r2SCAN+D3(BJ) predicts that ZrMo3S8 in Imm2 (+2% biaxial strain in the (010) plane, other dimensions held) has a strain energy per atom of 11.32 meV per atom and a half-trace of the in-plane stress tensor (compression negative) of 4.793 GPa.
PET-OMat-S (machine-learned potential) predicts that In7P2As3Sb2 in R3m (-2.25% axial strain along [1-100] at fixed cross-section) has a strain energy per atom of 3.951 meV per atom and an axial stress under uniaxial loading (tensile positive) of -1.844 GPa.
r²SCAN predicts that Sc2Sr3O5S in P4/mmm ((001) in-plane biaxial strain of +2.25%) has a strain energy per atom of 11.90 meV per atom and a half-trace of the in-plane stress tensor (compression negative) of 5.096 GPa.
SevenNet-l3i5 (machine-learned potential) predicts that Ta2MoO8 in Cmm2 (+1.6% biaxial strain in the (100) plane) has a strain energy per atom of 6.877 meV per atom and a half-trace of the in-plane stress tensor (compression negative) of 4.528 GPa.
SevenNet-l3i5 (machine-learned potential) predicts that α-PdTi (under uniaxial strain of -2.4% in the [100] direction) has a strain energy per atom of 2.898 meV per atom and an axial stress under uniaxial loading (tensile positive) of -2.435 GPa.
MACE-MPA-0 (machine-learned potential) predicts that Ni5Fe in Pmmm ([001], [010] shear strain component = +1.12%) has a strain energy per atom of 0.581 meV per atom and a shearing stress of 1.501 GPa.
PET-OMAD-S (machine-learned potential) predicts that Mo in Im-3m (-0.8% biaxial strain in the (110) plane) has a strain energy per atom of 2.152 meV per atom and a half-trace of the in-plane stress tensor (compression negative) of -2.928 GPa.
GGA-PBEsol predicts that Pd2Pt2La4As3P in C2 ((001) in-plane biaxial strain of +1%) (remark: doubtful) has a strain energy per atom of 3.325 meV per atom.
PET-MAD-S 1.6 (machine-learned potential) gives In4AsPBi2 in I-4 ((001) in-plane biaxial strain of +0.75%) a strain energy per atom of 0.675 meV per atom and a half-trace of the in-plane stress tensor (compression negative) of 0.446 GPa.
rigid-ion Morse (force field) gives enstatite (magnesium metasilicate) ([010], [001] shear strain component = +3%) a strain energy per atom of 1.624 meV per atom and a shearing stress of 1.610 GPa.
GGA-PBEsol gives alpha-beryllium monoxide ([11-20], [1-100] shear strain component = +1.8%) a strain energy per atom of 1.083 meV per atom and a shearing stress of 2.814 GPa.
GGA-PBEsol predicts that Ti3Si4C7 in R3m ((0001) in-plane biaxial strain of +1.6%) has a strain energy per atom of 7.508 meV per atom and a half-trace of the in-plane stress tensor (compression negative) of 6.500 GPa.
r²SCAN predicts that Au3Na2KSbP in R3m (+1.6% (0001) biaxial strain, out-of-plane dimension fixed) has a strain energy per atom of 2.617 meV per atom and a half-trace of the in-plane stress tensor (compression negative) of 0.995 GPa.
r²SCAN gives W2GaC in R3m (+2.4% biaxial strain in the (0001) plane) (remark: doubtful) a strain energy per atom of 8.867 meV per atom.
rVV10 predicts that Sb2SnSe5 in P1 (-2.4% biaxial strain in the (001) plane, other dimensions held) has a strain energy per atom of 4.269 meV per atom and a half-trace of the in-plane stress tensor (compression negative) of -0.921 GPa.
PET-OMAD-S (machine-learned potential) gives Rh3Ca2As in R-3m ((0001) in-plane biaxial strain of -1%) a strain energy per atom of 2.384 meV per atom and a half-trace of the in-plane stress tensor (compression negative) of -2.223 GPa.